Calculations on rhombohedral FeU3P6O24 (R3) with r²SCAN+U yield a M$_{tot}$ of 8.00 μB per formula unit. With r²SCAN+U, we obtain for Ac2CoRhO6 (P21/c) a net moment m per formula unit of 4.0 Bohr magnetons. Calculations on SrFe$_2$PdO$_5$ (#127) with r²SCAN yield a magnetic moment of 0.00 μB/formula unit. Calculations on MgCr$_5$TeSe$_7$ (#160) with HSE (remark: another spin order may be lower) yield a total spin moment of 16.00 μB/formula unit. Calculations on Ca(OTf)2 (#148) with r²SCAN+rVV10 yield a magnetic moment per formula unit of 0.00 μB. With LDA (VWN), we obtain for TiAu$_2$Ga (#123) a total magnetic moment per formula unit of 0.00 μB. Calculations on TlTcO$_3$ (#227) with GGA-PBEsol yield a magnetic moment of 0.00 μB/formula unit. Calculations on Pr3Al5O12 (Ia-3d) with r²SCAN (remark: 4f moments left out) yield a net moment per formula unit of 0.00 μB. Calculations on Cr2PAs (P-6m2) with GGA-PBE (remark: another spin order may be lower) yield a magnetic moment per formula unit of 4.41 μB. Calculations on MnNi$_3$Ge$_2$ (#11) with r²SCAN yield a net moment per formula unit of 0.00 μB. With r²SCAN, we obtain for Sr$_3$CoN$_3$ (#176) (remark: the magnetic order is undecided) a magnetic moment of 0.00 μB/formula unit. Calculations on KNaZnP2O7 (P21/c) with r²SCAN yield a magnetic moment of 0.00 μB per formula unit. With vdW-DF-cx, we obtain for Sb$_2$OSe$_2$ (#11) a M$_{tot}$ of 0.00 μB per formula unit. Calculations on V$_4$Nb$_2$MoWS$_{16}$ (#38) with r²SCAN+rVV10 (remark: another spin order may be lower) yield a M$_{tot}$ of 3.99 μB per formula unit. Calculations on Ti$_2$Zn (#160) with r²SCAN+D4 yield a total spin moment per formula unit of 0.00 μB. With r²SCAN, we obtain for ZnRu$_2$O$_5$ (#63) a magnetic moment per formula unit of 0.00 μB. Calculations on V$_3$Mo$_3$Ge$_2$ (#155) with r²SCAN yield a magnetic moment of 0.00 μB/formula unit. With vdW-DF-cx, we obtain for Pb$_3$Te$_2$Br$_2$ (#166) a magnetic moment of 0.00 μB/formula unit. With optB86b-vdW, we obtain for HgAs$_2$ (#194) a total magnetic moment per formula unit of 0.00 μB. With r²SCAN+rVV10, we obtain for CdSnS (#31) a total spin moment per formula unit of 0.00 μB. With r²SCAN, we obtain for HfAg$_2$ (#139) (remark: the magnetic order is undecided) a total magnetic moment of 0.35 μB per formula unit. With r²SCAN+rVV10, we obtain for Cs$_4$VS$_4$ (#137) (remark: the magnetic order is undecided) a net moment per formula unit of 1.00 μB. Calculations on Sr$_2$ZrMnO$_6$ (#225) with r²SCAN (remark: not the ground state) yield a magnetic moment of 3.0 μB per formula unit. With LDA (VWN), we obtain for AmNTe (#129) (remark: another spin order may be lower) a magnetic moment of 4.68 μB/formula unit.